First-principles data

Crystal; Symmetry; Case; Functional; Result; expt.
Cu3SnTe4; I-42m, no. 121; -; DFT (r2SCAN); lowest optical phonon frequency at Γ (imaginary shown as negative) 58.97 1/cm; -
CaClI; C2/m, no. 12; uniaxial strain ∥ [001]: +1.5%; SevenNet-l3i5+D3(BJ) (machine-learned potential); lowest optical phonon frequency at Γ (imaginary shown as negative) 37.16 1/cm; -
Cd2HgBe2Te5; R3m, no. 160; -; DFT-PBEsol; lowest optical phonon frequency at Γ (imaginary shown as negative) 20.81 1/cm; -
half-Heusler TiPtGe; -; uniaxial strain ∥ [001]: +2%; WC; lowest optical phonon frequency at Γ (imaginary shown as negative) 187.8 1/cm; -
In5P4Sb; I-4; on the lattice of In5As4Sb; PET-OMat-S (machine-learned potential); lowest optical phonon frequency at Γ (imaginary shown as negative) 61.37 1/cm; -
Zr2CO; Pmma, no. 51; -; SevenNet-0 (machine-learned potential); lowest optical phonon frequency at Γ (imaginary shown as negative) 118.7 1/cm; -
rhombohedral germanium telluride; -; uniaxial strain ∥ [11-20]: +2%; DFT-PBEsol; "lowest optical phonon frequency at Γ (imaginary shown as negative) 57.85 1/cm; orientation-averaged phonon thermal conductivity at 300 K 3.461 W m-1 K-1; lattice contribution to the thermal conductivity normal to the c axis at 300 K 3.757 W m-1 K-1; lattice contribution to the c-axis thermal conductivity at 300 K 2.868 W m-1 K-1; Tr(κ_L)/3 at 300 K with zero isotopic mass variance 3.531 W m-1 K-1"; unstrained GeTe (R3m): thermal conductivity = 2.04 W/(m K) (lattice part), thermal conductivity = 7 W/(m K) (300 K), thermal conductivity = 4.4 W/(m K)
SiGe2; Pnnm; -; PET-OMat-S (machine-learned potential); lowest optical phonon frequency at Γ (imaginary shown as negative) -44.69 1/cm; -